compound	space group	system	method	remark	result
CoPd$_3$Se	P2$_1$	j: 0.45, double counting: fixed, bands: pbesol, kelvin: 600	PBEsol+DMFT at 600 K with J = 0.45 eV and a fixed double counting	-	minimum of the magnetic-ion character at the VBM and at the CBM (DMFT, 0 if gapless or if the gap is set by a wide band) 0.00 %
BaBiVO$_5$	P-1	-	DFT (r2SCAN)	-	formation energy relative to the convex hull 0.0 meV/atom; cohesion energy 5.41 eV/atom; density 5.74 g/cc; formation energy with SOC -2.460 eV/atom
TiRuSb	Pnma	-	DFT (r2SCAN)	-	5p-projected electron count per Sb site in the occupied bands 3.5; mean energy of the filled antimony 5p states measured from the Fermi level -4.37 eV
SrNb$_2$O$_4$	Pnma	-	DFT (r2SCAN)	-	computed band gap E$_g$ 0.00 eV
K$_2$Li$_2$TiS$_4$	P1	-	hybrid DFT (HSE06)	-	median optical transition energy E$_{med}$ 6.707 eV
2H-MoS$_2$	P6$_3$/mmc	Co$_{\mathrm{i}}$ center	hybrid DFT (HSE06)	further charges may be stable	ZPL (h⁺ capture at q = 0) 1.19 eV; average phonon energy ⟨ħω⟩ for hole trapping at a defect of charge 0 42 meV
Ag$_2$SnTe$_2$S	Cmc2$_1$	N$_{\mathrm{Te}}$ center, at the defect's most favorable μ limit	r2SCAN+rVV10 with HSE06 band edges	-	defect formation enthalpy with the Fermi energy at midgap 3.68 eV
Y$_3$Cu$_2$Ag$_4$	C2/m	-	DFT (r2SCAN)	-	450 nm reflectance 41 %; 550 nm reflectance 67 %; 633 nm reflectance 74 %; 650 nm reflectance 74 %
P63/mmc Al5C3N(0001) on F-43m ZnTe(110)	-	-	r2SCAN+rVV10	-	work of separation W$_{sep}$ 0.262 J m-2; shortest film–substrate distance 2.16 Å; interface dipole -0.634 eV
Mg$_2$Ni$_3$Sn	R-3m	-	DFT (r2SCAN)	-	3d-projected electron count per Ni site in the occupied bands 9.0; mean energy of the filled nickel 3d states measured from the Fermi level -1.65 eV; 5s-projected electron count per Sn site in the occupied bands 1.5; mean energy of the filled tin 5s states measured from the Fermi level -8.61 eV; 5p-projected electron count per Sn site in the occupied bands 3.5; mean energy of the filled tin 5p states measured from the Fermi level -4.03 eV
GaAlV$_2$O$_6$	R3	-	r2SCAN+U shifted to the HSE06 gap	-	direct-transition absorption onset at α = 1 × 10⁴ cm⁻¹ 2.94 eV; computed energy difference ΔE (absorption onset minus band gap) 0.06 eV; direct-transition absorption onset at α = 10 × 10⁴ cm⁻¹ 3.27 eV; direct optical absorption coefficient α at λ = 589 nm 0.00 per μm; theoretical maximum power conversion efficiency of a 0.5 μm thick solar cell from direct absorption 5.0 %
CsCoF$_4$	P-1	-	hybrid DFT (HSE06)	-	computed smallest direct band-gap energy E$_g$,dir 4.12 eV